First-principles data

| formula | space group | theory | states at the Fermi level [per eV per atom] |
|---|---|---|---|
| Pt₄FeW | P4/mmm, #123 | r²SCAN | 0.58 |